r2SCAN meta-GGA gives YZr2Ga4 in I4/mmm a formation energy relative to the convex hull of 123 meV per atom, an atomisation energy per atom of 4.46 eV atom⁻¹, a density of states at the Fermi level of 0.72 per eV per atom, a bare Sommerfeld coefficient of 11.83 mJ/(mol K²) and a mass density of 6.56 g/cm³.
r2SCAN meta-GGA predicts that Ca2CoNi3As4 in No. 115 has a formation energy relative to the convex hull of 12 meV per atom, an atomisation energy per atom of 4.12 eV atom⁻¹, a density of states at the Fermi level of 0.43 per eV per atom, a bare Sommerfeld coefficient of 10.1 mJ/(mol K²) and a mass density of 6.30 g/cm³.
r2SCAN+rVV10 predicts that HgZn2Se3 in No. 9 has a C_v(50 K) of 59.4 J/(mol K), a C_v(100 K) of 105.6 J/(mol K), a C_v(200 K) of 135.6 J/(mol K), a C_v(298 K) of 142.8 J/(mol K), a C_v(600 K) of 148.2 J/(mol K) and a C_v(1000 K) of 148.8 J/(mol K).
r2SCAN meta-GGA gives Sr3Au4Al4 in No. 71 a formation energy relative to the convex hull of 14 meV per atom, an atomisation energy per atom of 3.72 eV atom⁻¹, a density of states at the Fermi level of 0.41 per eV per atom, a bare Sommerfeld coefficient of 10.6 mJ/(mol K²), a mass density of 7.86 g/cm³ and a formation energy with SOC of -0.696 eV atom⁻¹.
r2SCAN meta-GGA gives Ta2Ru5ZnB2 in No. 127 a formation energy relative to the convex hull of 0.0 meV per atom, an atomisation energy per atom of 6.62 eV atom⁻¹, a density of states at the Fermi level of 0.46 per eV per atom, a bare Sommerfeld coefficient of 10.8 mJ/(mol K²), a mass density of 12.48 g/cm³ and a formation energy with SOC of -0.497 eV atom⁻¹.
r2SCAN meta-GGA gives AgAu2In2 in No. 59 a formation energy relative to the convex hull of 31 meV per atom, an atomisation energy per atom of 3.10 eV atom⁻¹, a density of states at the Fermi level of 0.30 per eV per atom, a bare Sommerfeld coefficient of 3.55 mJ/(mol K²), a mass density of 11.52 g/cm³ and a formation energy with SOC of -0.202 eV atom⁻¹.
PET-OMAD-S (machine-learned potential) gives MgHfAg2 in No. 225 a wavenumber of the lowest-lying optical phonon at the Brillouin zone centre (negative if imaginary) of 97.14 cm⁻¹, an average linear thermal expansion coefficient at 300 K of 13.78 ppm/K, an average Grüneisen parameter at 300 K of 1.889, a constant-pressure heat capacity at 300 K of 98.00 J/(mol K) and an entropy S at T = 298.15 K of 160.96 J/(mol K).
r2SCAN meta-GGA predicts that Sc2Co4Ga3 in No. 12 has a formation energy relative to the convex hull of 54 meV per atom, an atomisation energy per atom of 4.30 eV atom⁻¹, a density of states at the Fermi level of 0.29 per eV per atom, a bare Sommerfeld coefficient of 6.21 mJ/(mol K²) and a mass density of 7.12 g/cm³.
PET-OMat, harmonic, at constant volume, on a structure that the potential relaxed and DFT didn't predicts that Ru2WO7 in No. 4 has a lattice specific heat C_v at 298 K (harmonic phonons, ML potential) of 184 J/(mol K).
r2SCAN meta-GGA predicts that Y4AsSe3 in No. 139 has a formation energy relative to the convex hull of 2 meV per atom, an atomisation energy per atom of 5.37 eV atom⁻¹, a density of states at the Fermi level of 0.40 per eV per atom, a bare Sommerfeld coefficient of 7.60 mJ/(mol K²) and a mass density of 5.75 g/cm³.
r2SCAN meta-GGA predicts that Zr2Zn2In in No. 65 has a formation energy relative to the convex hull of 0.0 meV per atom, an atomisation energy per atom of 3.76 eV atom⁻¹, a density of states at the Fermi level of 0.45 per eV per atom, a bare Sommerfeld coefficient of 5.25 mJ/(mol K²) and a mass density of 7.53 g/cm³.
r2SCAN+rVV10 predicts that Ba2NiAuAs2 in No. 187 has a formation energy relative to the convex hull of 79 meV per atom, an atomisation energy per atom of 4.13 eV atom⁻¹, a density of states at the Fermi level of 0.40 per eV per atom, a bare Sommerfeld coefficient of 5.70 mJ/(mol K²), a mass density of 7.37 g/cm³ and a formation energy with SOC of -0.917 eV atom⁻¹.